Computed values

Formula; Space group; Case; Method; Remark; Result; observed
film of TaSb2(10-1) (C2/m) on ZrO2(111) (Fm-3m); -; -; r²SCAN+rVV10; -; "shortest distance across 2.20 Å; interface dipole 0.63 eV"; -
intermetallic YHf4Rh5; P4/mmm, No. 123; -; DFT-r2SCAN; metallic, and in good metals electrons carry most of the heat; "bulk over shear modulus 4.41; longitudinal sound speed 4.11 km/s; transverse sound speed 1.72 km/s; mean sound speed 1.94 km/s; Debye temperature 221 K; minimum lattice thermal conductivity 0.61 W/(m K)"; -
P2TeO7; P-1, No. 2; 300 K; r²SCAN+rVV10; -; "frequency below which heat is carried in 100 nm grains (50%) 64 cm-1; frequency below which heat is carried in 100 nm grains (90%) 279 cm-1"; -
intermetallic Sr3Mg7Pd4; C2/m, No. 12; -; DFT-r2SCAN; -; "width of hyperbolic range 0.00 eV; mean interband ε2 from 800 to 2500 nm 40"; -
C12H8O14Sr2; P-1; -; r²SCAN+rVV10 shifted to the HSE06 gap; -; "onset of direct absorption at 1 per μm 3.92 eV; calculated onset above band gap 0.03 eV; onset of direct absorption at 10 per μm 4.05 eV; direct absorption at 589 nm 0.00 per μm; efficiency of an ideal solar cell 0.5 μm thick by direct absorption 0.1 %"; -
Tl2Pt2O7; Fd-3m; -; DFT-r2SCAN; -; "electronic permittivity 8.63; ionic permittivity 7.05; refractive index 2.94; birefringence 0.000; reflectance below the gap 0.242; electronic polarisability 22.6 Å³ per formula unit"; -
In2Se; C2/m; +2.4% biaxial strain in the (100) plane; DFT-PBEsol; -; "lattice constant a 11.82 Å; lattice constant b 4.452 Å; lattice constant c 8.152 Å; density 6.386 g/cm³; mean distance to the nearest neighbour 2.814 Å; shortest distance from Se to its first shell of neighbours 2.767 Å"; unstrained In2Se (phase not stated): density = 6.17 g/cm³
intermetallic Pd4Ag2ZnHg; P4/mmm, No. 123; 1/1 superlattice; MACE-MPA-0 (machine-learned potential); -; "shear modulus (Hill average) 33.08 GPa; Young's modulus (Hill average) 90.63 GPa; elastic constant C11 156.8 GPa; elastic constant C12 74.28 GPa; elastic constant C13 113.7 GPa; elastic constant C33 135.3 GPa"; -
cobalt platinum sulfide (Co5PtS8); F-43m, No. 216; -; DFT-r2SCAN; without LO-TO splitting; top optical phonon 442 cm-1; -
intermetallic LaCuGa2; R-3m, No. 166; -; DFT-HSE06; -; energy of formation -0.6 eV/atom; -
intermetallic Ta3Mo2Cr; Cmmm, No. 65; -; DFT-r2SCAN; -; states at Fermi level with spin-orbit coupling 0.68 per eV per atom; -
intermetallic ZrNi4Sn; F-43m, No. 216; (110) surface plane, half a plane of Ni termination above ZrNi2Sn; DFT-r2SCAN; -; work function 4.3 eV; -
Sc3Zr2Al3; Immm; -; DFT-r2SCAN; -; volume 20 Å³/atom; -
Ca4MgSi2N6; Fddd, No. 70; silicon on the magnesium site; DFT-HSE06; -; "transition level above valence band (+2/0) 2.42 eV; transition level below conduction band (+2/0) 1.23 eV; transition level above valence band (0/-1) 2.98 eV; transition level below conduction band (0/-1) 0.67 eV; transition level above valence band (-1/-2) 3.33 eV; transition level below conduction band (-1/-2) 0.31 eV"; -
yttrium cobalt phosphide (YCo2P2); I4/mmm, No. 139; (100) biaxial strain, ε = -2.4%; DFT-PBEsol; -; net moment 0.2 μB/atom; -
intermetallic La2Cu4Zn5; Fmmm, No. 69; -; DFT-r2SCAN; -; net moment 0.0 μB/atom; -